First-principles data

Cu₃Co(OH)₆Cl₂ (P2₁)
functional: r²SCAN+U
total magnetic moment: 0.00 μB per formula unit

Ra₂MgH₂O₂ (I4/mmm)
functional: HSE06 hybrid DFT
total magnetic moment: 0.00 μB per formula unit

VMnRuZn (F4̄3m)
functional: GGA-PBEsol
remark: doubtful
total magnetic moment: 1.88 μB per formula unit

Na₂Y₂Sb₂O (I4/mmm)
functional: r²SCAN+rVV10
total magnetic moment: 0.00 μB per formula unit

FeNi₆Zn₂ (P6̄2m)
functional: r2SCAN meta-GGA
total magnetic moment: 5.46 μB per formula unit

La₈GeP₅ (I4̄)
functional: r2SCAN meta-GGA
total magnetic moment: 0.68 μB per formula unit

double perovskite strontium iron tungstate
functional: r²SCAN+U
total magnetic moment: 0.00 μB per formula unit

Na₂SrCaF₈ (Imm2)
functional: r2SCAN meta-GGA
total magnetic moment: 0.00 μB per formula unit

CaCoNiAs₂ (I4̄m2)
functional: LAK
total magnetic moment: 1.79 μB per formula unit

palladium thiophosphate (P3̄m1)
functional: r2SCAN meta-GGA
total magnetic moment: 0.00 μB per formula unit

Ti₄MoN₄ (I4/m)
functional: r2SCAN meta-GGA
total magnetic moment: 0.00 μB per formula unit

Mn₆Sn₂CN (C2/m)
functional: GGA-PBEsol
remark: another spin order may be lower
total magnetic moment: 12.58 μB per formula unit

KLi₇(O₂)₄ (P3̄m1)
functional: r2SCAN meta-GGA
total magnetic moment: 0.00 μB per formula unit

Mn₂AgSnTe₄ (I4̄2m)
functional: v2-sregTM
total magnetic moment: 0.00 μB per formula unit

DyOs₂SiC (Cmcm)
functional: r2SCAN meta-GGA
remark: 4f moments left out
total magnetic moment: 0.00 μB per formula unit

Ti3NSe3 (P21/m)
functional: r2SCAN meta-GGA
total magnetic moment: 0.00 μB per formula unit

YbAgGe (P6̄2m)
functional: vdW-DF3-opt2
total magnetic moment: 0.00 μB per formula unit

Zn₄Be₃Se₇ (R3)
functional: r²SCAN+rVV10
total magnetic moment: 0.00 μB per formula unit

NiRhCo₂ (P3m1)
functional: vdW-DF-cx
remark: another spin order may be lower
total magnetic moment: 4.54 μB per formula unit

TiVSeTe3 (P3m1)
functional: HSE06 hybrid DFT
remark: another spin order may be lower
total magnetic moment: 1.07 μB per formula unit

Pt₄NiCd (P4/mmm)
functional: PBEsol+SOC
remark: doubtful; another spin order may be lower
total magnetic moment: 1.18 μB per formula unit

HfGa₄C₄ (P3̄m1)
functional: r2SCAN meta-GGA
total magnetic moment: 0.00 μB per formula unit

Ce₂Mn₂C₃ (C2/m)
functional: r2SCAN meta-GGA
total magnetic moment: 0.00 μB per formula unit

ThPtSn (P6₃mc)
functional: r2SCAN meta-GGA
total magnetic moment: 0.00 μB per formula unit

TlLaSe₂ (R3̄m)
functional: r²SCAN+rVV10
total magnetic moment: 0.00 μB per formula unit

GdIrCu (Imma)
functional: r2SCAN meta-GGA
total magnetic moment: 7.15 μB per formula unit

Sr₂Au (I4/mmm)
functional: GGA-PBE
total magnetic moment: 0.00 μB per formula unit

FeRuSi (P3̄m1)
functional: GGA-PBE
total magnetic moment: 2.14 μB per formula unit

omeiite (OsAs₂) (Pnnm)
functional: GGA-PBE
total magnetic moment: 0.00 μB per formula unit

Cu₂GeTeSe₂ (Cmc2₁)
functional: r²SCAN+rVV10
total magnetic moment: 0.00 μB per formula unit

Ba₂Cu₂ThSe₅ (C2/m)
functional: HSE06 hybrid DFT
total magnetic moment: 0.00 μB per formula unit

SrMgH₄ (Cmc2₁)
functional: r²SCANh
total magnetic moment: 0.00 μB per formula unit